According to r2SCAN+rVV10 with HSE06 band edges, a substitutional F impurity at the S site (F$_{S}$) in AuAsS (Pca2$_{1}$) has a ZPL energy for electron capture by the 0 charge state of 0.51 eV, a d$_{FC}$ (electron capture, initial charge state 0) of 0.20 eV, an average phonon energy for electron capture in charge state 0 of 14 meV, a classical electron capture barrier ΔE$_{b}$ (initial charge 0) of 0.12 eV, a vertical emission energy for radiative electron capture by the 0 state of 0.31 eV and a full width at half maximum of the emission band at 300 K for electron capture at charge 0 of 0.24 eV. At the r2SCAN with HSE06 band edges level, a substitutional N impurity at the O site (N$_{O}$) in yttrium scandate (Ibca) (crystallographic site 16f, atomic coordinates (0.12, 0.11, 0.16)) shows a ZPL energy for electron capture by the 0 charge state of 3.20 eV, a d$_{FC}$ (electron capture, initial charge state 0) of 1.15 eV, an average phonon energy for electron capture in charge state 0 of 56 meV, a lower bound to the Huang-Rhys S factor for electron capture at a centre in charge state 0 of 20.5 and a vertical emission energy for radiative electron capture by the 0 state of 2.05 eV. According to r2SCAN with HSE06 band edges, Be vacancy in BeSiP2 (I-42d) (remark: further charges may be stable) has a ZPL energy for electron capture by the +2 charge state of 1.13 eV, a d$_{FC}$ (electron capture, initial charge state +2) of 0.24 eV, an average phonon energy for electron capture in charge state +2 of 33 meV, a lower bound to the Huang-Rhys S factor for electron capture at a centre in charge state +2 of 7.3, a classical electron capture barrier ΔE$_{b}$ (initial charge +2) of 0.82 eV and a vertical emission energy for radiative electron capture by the +2 state of 0.89 eV. According to DFT-HSE06, interstitial C in C (Fd-3m) has a ZPL position for hole capture by a center of charge -1 of 3.53 eV and an average vibrational quantum for hole capture by a center of charge -1 of 111 meV. According to DFT-HSE06, V on Zn's site in brannerite-type ZnV2O6 (C2/m) has a ZPL energy for electron capture by the +2 charge state of 2.22 eV, a d$_{FC}$ (electron capture, initial charge state +2) of 0.63 eV, an average phonon energy for electron capture in charge state +2 of 83 meV, a lower bound to the Huang-Rhys S factor for electron capture at a centre in charge state +2 of 7.7, a classical electron capture barrier ΔE$_{b}$ (initial charge +2) of 0.99 eV and a vertical emission energy for radiative electron capture by the +2 state of 1.58 eV. At the r2SCAN with HSE06 band edges level, a substitutional Cl impurity at the F site (Cl$_{F}$) in cesium hexafluorohafnate (P$\bar{3}$m1) (remark: further charges may be stable) shows a ZPL energy for electron capture by the +1 charge state of 7.69 eV, a d$_{FC}$ (electron capture, initial charge state +1) of 2.75 eV, a vertical emission energy for radiative electron capture by the +1 state of 4.94 eV and a full width at half maximum of the emission band at 300 K for electron capture at charge +1 of 0.93 eV. At the r2SCAN with HSE06 band edges level, C on N's site in Sr5Ge2N6 (C2/c) (site 8f at 0.22 0.07 0.44) shows a ZPL position for hole capture by a center of charge -1 of 1.44 eV, a Franck-Condon shift d$_{FC}$ for capture of a hole by a center of charge -1 of 0.61 eV, an average vibrational quantum for hole capture by a center of charge -1 of 48 meV, a lower bound on the Huang–Rhys factor S for hole capture in charge state -1 of 12.6, a classical activation barrier to radiationless hole capture at a centre of charge -1 of 0.28 eV and a luminescence peak if a centre of charge -1 captures a hole radiatively of 0.83 eV. At the r2SCAN with HSE06 band edges level, a substitutional N impurity at the O site (N$_{O}$) in ScIn(BO$_{3}$)$_{2}$ (R$\bar{3}$) (remark: further charges may be stable) shows a ZPL energy for electron capture by the 0 charge state of 3.17 eV, a d$_{FC}$ (electron capture, initial charge state 0) of 1.18 eV, an average phonon energy for electron capture in charge state 0 of 85 meV, a lower bound to the Huang-Rhys S factor for electron capture at a centre in charge state 0 of 13.8, a classical electron capture barrier ΔE$_{b}$ (initial charge 0) of 0.85 eV and a vertical emission energy for radiative electron capture by the 0 state of 1.99 eV.